First-principles data

| formula | space group | theory | result |
|---|---|---|---|
| LuCu2Al3 | P6/mmm | DFT-PBEsol | unit-cell volume 94.90 Å³; number of atoms in the cell 6 |
| TlSbSe2 | P-1 | r2SCAN+rVV10 | unit-cell volume (Z = 4) 464.5 Å³; volume per atom 29.03 Å³ |